Simulation summary

* ordered CdSe0.75S0.25 (Pmn2_1, orthorhombic): HSEsol magnetic moment 0.0 μB per atom
* AgCuZnGeTe4 (I-4, tetragonal): r2SCAN+rVV10 calculated bandgap energy 0.0 eV
* FeGa3O6 (R3m, rhombohedral): r2SCAN+rVV10 maximum local magnetic moment 3.48 μ_B, saturation magnetisation μ_0M_s 0.00 T, ferromagnetic stabilization energy relative to the lowest competing magnetic order -411 meV per magnetic atom
* Sr3AlSb3 (Cmce, orthorhombic): r2SCAN+rVV10 root-mean-square displacement of antimony atoms along a at 298 K 0.106 Å, square root of the b-axis mean-square displacement of Sb at 298 K 0.111 Å, square root of the c-axis mean-square displacement (MSD) of Sb at 298 K 0.105 Å
* SrIn2Se4 (Fddd, orthorhombic): r2SCAN+rVV10 E_above_hull 0.0 meV/atom, atomisation energy per atom 3.78 eV atom⁻¹, crystal density 5.16 g/cm^3
* Li4BaN2 (I4_1/amd, tetragonal): DFT (r2SCAN) shortest Li–N bond length 1.92 Å, shortest Ba–N bond length 2.78 Å
* Bi2Sn2Te5 (P-3m1), holes: r2SCAN + SOC (remark: The undoped crystal's own electrons and holes change the coefficient by 10 μV/K or more up to 10¹⁹ per cm³ at 300 K, up to 10²⁰ at 600 K and up to 10²⁰ at 900 K, and the second set's often at heavier doping and lower temperature too. Those values hang on the overlap, and on giving electrons and holes the same relaxation time. r2SCAN can close a real gap. HSE06 gives these bands no gap) Seebeck coefficient S at T = 300 K and doping concentration 1e+18 cm⁻³ 137 μV/K, Seebeck coefficient S at T = 300 K and doping concentration 1e+19 cm⁻³ 165 μV/K, Seebeck coefficient S at T = 300 K and doping concentration 1e+20 cm⁻³ 143 μV/K, Seebeck coefficient S at T = 300 K and doping concentration 1e+21 cm⁻³ 40 μV/K
* MnFeCo3Ni3 (C2/m, monoclinic): vdW-DF2 N(E) within ~0.4 eV of E_F 1.273 states/eV per atom, spin polarisation in the vicinity of the Fermi level -25.39 %, maximum atom-resolved spin moment 2.986 μ_B
* Rb2CdO2 (Pbcn, orthorhombic): hybrid DFT (HSE06) calculated direct gap E_g^dir 2.72 eV, calculated energy gap including spin-orbit interaction 2.67 eV
* ThOSe (P4/nmm, tetragonal): r2SCAN+D4 E_form -3.3 eV atom⁻¹
* LaNiP (P6_3/mmc, hexagonal): DFT (r2SCAN) mean energy of the filled phosphorus 3p states measured from the Fermi level -3.51 eV
* Fe3GaB (C2/m): DFT (r2SCAN) plasma frequency 2.53 eV, √⟨v_F²⟩ 2.71 ×10⁵ m/s, product of resistivity and mean free path 22.4 ×10⁻¹⁶ Ω m², lowest plasma frequency ω_p 2.13 eV, max. plasma freq. 2.78 eV, ρ × λ (best axis) 19.5 ×10⁻¹⁶ Ω m²
* Zr5Cr (P4/mmm, tetragonal): DFT (PBEsol) minimum optical phonon frequency ω_min at the Γ point (imaginary modes negative) 60.00 cm-1
* Mg2Pb2SnS5 (R3m, rhombohedral), [0001] axis strained uniaxially by -2.4%: vdW-DF-C09 calculated smallest direct gap 0.661 eV
* tetragonal Ga2AsP (100) [zincblende (110)]/tetragonal Bi2O2Te (103) interface: r2SCAN+rVV10 work of separation per unit area 0.792 J m-2, closest atomic contact across the interface 1.93 Å, interface dipole Δ 0.588 eV
* TmCuS2 (Pnma, orthorhombic): DFT (r2SCAN) (remark: 4f levels left out) calculated direct gap E_g^dir 2.03 eV